| Compound | Symmetry | Functional | Result |
|---|---|---|---|
| Li2SrIr2O7 | #139 | r2SCAN | cell volume (Z = 2) 267.6 Å³ |
| CsAcRu2O7 | #123 | r2SCAN | cell volume (Z = 1) 165.3 Å³ |
| SnSiGe2O8 | #10 | rigid-ion Morse (force field) | cell volume 116.8 Å³; number of atoms in the cell 12 |
| Mo | #229 | r2SCAN | cell volume (2 atoms) 31.36 Å³ |
| Fe2CoNi2 | #107 | EAM (force field) | cell volume 112.6 Å³; number of formula units Z 2 |
| FeS | P63/mmc | PET-OMat-S (machine-learned potential) | cell volume 48.91 Å³; number of formula units Z 2 |
| K3PoS2 | #189 | r2SCAN+rVV10 | cell volume (Z = 2) 426.2 Å³; volume per atom 35.52 Å³ |
| Mg2SbN3 | #44 | r2SCAN | cell volume 162.1 Å³; number of formula units Z 2 |
| TiTaNbC3 | #156 | PBE | cell volume (Z = 1) 65.73 Å³ |
| TmWO3(PO4) | R-3m | r2SCAN+rVV10 | cell volume (hexagonal axes, 60 atoms) 901.8 Å³ |
| Li2Ag2TiS4 | #121 | r2SCAN | cell volume 379.2 Å³; number of atoms in the cell 18 |
| Ba2GeSbAs | #11 | r2SCAN+rVV10 | cell volume 355.7 Å³; number of formula units Z 2 |
| TaC2O6 | #2 | r2SCAN+rVV10 | cell volume (Z = 4) 463.3 Å³ |
| K2MgGe | #63 | r2SCANh | cell volume (16 atoms) 558.1 Å³ |
| YPd2Si2 | #139 | PET-OMat-S (machine-learned potential) | cell volume 171.8 Å³; number of atoms in the cell 10 |
| Na2CuAsS4 | #82 | r2SCAN+rVV10 | cell volume (Z = 2) 344.0 Å³ |
| In3Te2S2 | #2 | r2SCAN | cell volume (7 atoms) 187.7 Å³ |
| SiCl3 | C2/m | rev-vdW-DF2 | cell volume (Z = 4) 454.1 Å³ |
| tetragonal AgInS2 | - | revPBE | cell volume (16 atoms) 417.1 Å³ |
| ErAgTe2 | P-421m | HSE06 | cell volume (Z = 2) 236.0 Å³ |
| SiB6O11 | #5 | r2SCAN | cell volume (Z = 2) 810.4 Å³ |
| YAu2 | #139 | PBE+D3 | cell volume (Z = 2) 122.5 Å³; volume per atom 20.41 Å³ |
| ordered InAs0.5P0.5 | #115 | LDA | cell volume 103.8 Å³; number of atoms in the cell 4 |
| TaTcSi | #62 | PBE | cell volume 182.4 Å³; number of formula units Z 4 |